Simulation summary

Mn-Ru-Ni-Ga compound MnRuNiGa [F$\bar{4}$3m, No. 216] by DFT-PBEsol => conventional cell volume (16 atoms) 199.8 Å³, volume per atom 12.49 Å³
Y$_{2}$NiO$_{4}$ (yttrium nickel oxide) [I4/mmm, No. 139] by MACE-MPA-0 (machine-learned potential) => conventional cell volume (Z = 2) 179.9 Å³
Mg$_{2}$Cu$_{3}$ZnS$_{6}$ (magnesium copper zinc sulfide) [P2/m, No. 10] by PET-OMAD-S (machine-learned potential) => unit cell volume (Z = 1) 187.0 Å³
ZrWN$_{2}$ (zirconium tungsten nitride) [P$\bar{6}$, No. 174] by MS2 => conventional cell volume 138.9 Å³, number of atoms in the cell 12
ZrNb$_{2}$MoAs$_{4}$ (zirconium niobium molybdenum arsenide) [Pm, No. 6] by DFT (r2SCAN) => unit cell volume (8 atoms) 146.4 Å³, volume per atom 18.30 Å³
Ga2TaTe5 [P21/c] by r²SCAN+rVV10 => unit cell volume 1981 Å³, number of atoms in the cell 64, volume per atom 30.96 Å³
K2Pb2Ge2O7 [P-3] by DFT (r2SCAN) => unit-cell volume 229.4 Å³, number of formula units Z 1, volume per atom 17.65 Å³
SbTiNbO$_{6}$ [P$\bar{1}$, No. 2] by DFT (r2SCAN) => cell volume V 221.5 Å³, number of atoms in the cell 18
Sr$_{3}$Pd$_{2}$P$_{4}$ (strontium palladium phosphide) [C2/m, No. 12] by DFT (r2SCAN) => volume of the conventional unit cell 387.9 Å³, number of formula units Z 2
L10 PdNi by DFT-PBEsol => cell volume V 25.24 Å³, number of atoms in the cell 2, volume per atom 12.62 Å³
NiBa$_{2}$Te$_{3}$O$_{12}$ [R$\bar{3}$m, No. 166] by r²SCAN+U => volume of the unit cell (hexagonal axes, Z = 3) 778.1 Å³
V$_{6}$Bi$_{3}$Sb (vanadium bismuth antimonide) [R3m, No. 160] by DFT (LDA) => unit cell volume (hexagonal axes) 532.9 Å³, number of atoms in the cell 30